DFT results

According to DFT-r2SCAN, TiCoGe<sub>2</sub> (Pbam) has a volume of the unit cell of 665.3 Å³, a number of atoms in the cell of 48 and a volume per atom of 13.86 Å³.

According to rMS-RPBEl, RuPt4 (R-3m) has a volume of the unit cell (hexagonal axes, 15 atoms) of 220.1 Å³.

At the DFT (LDA) level, Cd<sub>4</sub>TeS<sub>3</sub> (P-43m) shows a cell volume V (8 atoms) of 206.4 Å³ and a volume per atom of 25.80 Å³.

At the DFT-r2SCAN level, monoclinic Ta2CuB2 (C2/m) shows a cell volume (150 atoms) of 1690 Å³.

At the r2SCAN+rVV10 level, La<sub>3</sub>MgS<sub>4</sub> (Pm-3m) shows a volume of the unit cell (Z = 1) of 195.2 Å³.

At the DFT-PBEsol level, Co3Zn2Sn (P-3m1) shows a unit cell volume of 74.31 Å³, a number of formula units Z of 1 and a volume per atom of 12.39 Å³.

At the r2SCAN+rVV10 level, Au<sub>2</sub>SiS<sub>3</sub> (Pnnm) shows a conventional cell volume (Z = 4) of 539.3 Å³ and a volume per atom of 22.47 Å³.

At the SevenNet-l3i5 (machine-learned potential) level, MgHF (P4/nmm) shows a cell volume V of 57.51 Å³ and a number of atoms in the cell of 6.

According to rMS-RPBEl, LiZrPdAl (F-43m) has a unit cell volume (16 atoms) of 256.3 Å³.

According to MS1, BaSrAg<sub>2</sub>Sb<sub>2</sub>Se<sub>6</sub> (Pm) has a volume of the unit cell of 333.5 Å³, a number of formula units Z of 1 and a volume per atom of 27.79 Å³.

At the DFT (LDA) level, Li2BeF4 (R-3) shows a conventional cell volume (hexagonal axes, Z = 18) of 1278 Å³.

At the DFT (LDA) level, AgZn<sub>2</sub>AlS<sub>2</sub>O<sub>2</sub> (Fmm2) shows a unit-cell volume of 485.1 Å³, a number of atoms in the cell of 32 and a volume per atom of 15.16 Å³.

At the DFT-r2SCAN level, MnFeO<sub>3</sub> (R3) shows a volume of the unit cell (hexagonal axes) of 594.6 Å³ and a number of atoms in the cell of 60.

At the rev-vdW-DF2 level, 4H-SiC (P63mc) shows a unit-cell volume of 83.69 Å³ and a number of atoms in the cell of 8.

According to SevenNet-l3i5 (machine-learned potential), MgZn2Sb2 (P-3m1) has a volume of the conventional unit cell of 121.0 Å³ and a number of formula units Z of 1.

At the DFT-r2SCAN level, SrTiF<sub>6</sub> (Fm-3m) shows a cell volume V (32 atoms) of 631.7 Å³ and a volume per atom of 19.74 Å³.

According to SCAN, NaAu5 (P6/mmm) has a unit cell volume (Z = 1) of 121.9 Å³ and a volume per atom of 20.31 Å³.

At the HSE06+D3 level, LuAlBr<sub>6</sub> (C2) shows a unit cell volume of 507.3 Å³, a number of formula units Z of 2 and a volume per atom of 31.70 Å³.

At the DFT-PBEsol level, BaCo<sub>2</sub>Ga<sub>5</sub> (Immm) shows a unit cell volume of 286.5 Å³ and a number of atoms in the cell of 16.

At the r2SCAN+rVV10 level, KNa<sub>4</sub>Br<sub>5</sub> (C2/m) shows a volume of the conventional unit cell of 548.8 Å³ and a number of formula units Z of 2.

At the DFT-r2SCAN level, ZnSiSb2 (I-42d) shows a volume of the conventional unit cell of 439.4 Å³ and a number of formula units Z of 4.

At the PET-MAD-S 1.6 (machine-learned potential) level, tetragonal Rb2PtCl4 (P4/mmm) shows a volume of the conventional unit cell (Z = 1) of 224.8 Å³.

According to DFT-r2SCAN, SrMg<sub>4</sub>O<sub>5</sub> (Pmmn) has a unit cell volume (40 atoms) of 480.0 Å³ and a volume per atom of 12.00 Å³.

At the rSCAN level, Hf<sub>2</sub>ZrRh (P4/mmm) shows a unit cell volume of 78.42 Å³ and a number of formula units Z of 1.

At the DFT-PBEsol level, LiAg<sub>2</sub>TaSe<sub>4</sub> (P222) shows a conventional cell volume of 199.7 Å³, a number of formula units Z of 1 and a volume per atom of 24.97 Å³.

At the DFT (LDA) level, ZnCd<sub>3</sub>O<sub>4</sub> (P-43m) shows a conventional cell volume of 116.2 Å³ and a number of formula units Z of 1.

According to DFT-PBE, Cr3Si-type Mo<sub>3</sub>Be has a volume of the unit cell (Z = 2) of 113.3 Å³.

According to DFT-PBEsol, LaLu<sub>4</sub>AgS<sub>8</sub> (R3m) has a unit cell volume (hexagonal axes, 42 atoms) of 1030 Å³.

According to r2SCAN+D3(BJ), Zr2Se3S (P21) has a unit cell volume (12 atoms) of 266.9 Å³ and a volume per atom of 22.24 Å³.

According to r2SCAN+rVV10, LaPuO<sub>2</sub>Br<sub>2</sub> (P4mm) has a cell volume (Z = 1) of 124.1 Å³ and a volume per atom of 20.68 Å³.

According to PET-OMat-S (machine-learned potential), RuAl2Co (Fm-3m) has a volume of the conventional unit cell of 202.3 Å³ and a number of formula units Z of 4.

According to CHGNet 0.3.0 (machine-learned potential), W<sub>3</sub>MoO<sub>12</sub> (I4mm) has a conventional cell volume (32 atoms) of 463.7 Å³.